Simulation summary

1. triclinic lithium tungsten oxide (Li₄WO₅) in No. 2, C_O defect, 2i site at (0.37, 0.18, 0.96): r2SCAN with HSE06 band edges (remark: further charges may be stable) 300 K emission peak width (FWHM) for capture of a VBM hole by the -2 charge state 0.71 eV
2. 2H-WS₂ in No. 194, W_S defect: hybrid DFT (HSE06) emission linewidth at room temperature for electron capture by the +1 charge state 0.16 eV
3. La4Zr3O12 in P1, Hf on La's site, site 1a at 0.56 0.09 0.26: r2SCAN with HSE06 band edges 300 K emission peak width (FWHM) for capture of a VBM hole by the 0 charge state 0.59 eV
4. Ca5Si2O8(CO3) in P21/c, Ca vacancy, site 4e at 0.33 0.01 0.13: r2SCAN with HSE06 band edges (remark: further charges may be stable) emission linewidth at room temperature for electron capture by the -1 charge state 0.79 eV
5. r-BS in R-3m, P on S's site: r2SCAN+rVV10 with HSE06 band edges emission linewidth at room temperature for electron capture by the 0 charge state 0.31 eV
6. α-quartz SiO2 in P3221, Sn on Si's site: r2SCAN with HSE06 band edges 300 K emission peak width (FWHM) for capture of a VBM hole by the -1 charge state 0.90 eV
7. okayamalite (Ca₂SiB₂O₇), Va_Ca defect: r2SCAN with HSE06 band edges emission linewidth at room temperature for electron capture by the -1 charge state 0.87 eV
8. chalcopyrite LiAlTe₂, Ni_Li defect: r2SCAN+rVV10 with HSE06 band edges (remark: further charges may be stable) emission linewidth at room temperature for electron capture by the +1 charge state 0.26 eV
9. 4H-SnS2 in P63mc, N on S's site, site 2b at 1/3 2/3 0.38: r2SCAN+rVV10 with HSE06 band edges 300 K emission peak width (FWHM) for capture of a VBM hole by the -1 charge state 0.42 eV
10. cubic Ga₄SbAs₃ in No. 215, Sb_Ga defect: DD-RSH-CAM (remark: further charges may be stable) 300 K emission peak width (FWHM) for capture of a VBM hole by the +1 charge state 0.29 eV
11. monoclinic praseodymium holmium sulfide (PrHo₃S₆) in No. 11, N_S defect, atomic position 2e: 0.39, 0.25, 0.56: r2SCAN with HSE06 band edges (remark: further charges may be stable) emission linewidth at room temperature for electron capture by the 0 charge state 0.46 eV
12. orthorhombic BaP₄Te₂ in No. 62, Va_Te defect, Wyckoff position 4c at (0.44, 0.25, 0.44): r2SCAN+rVV10 with HSE06 band edges 300 K emission peak width (FWHM) for capture of a VBM hole by the -2 charge state 0.38 eV